CdMgTe4Zn2 [I-4] by r2SCAN meta-GGA → cell volume V 502.4 Å³, number of atoms in the cell 16, volume per atom 31.40 Å³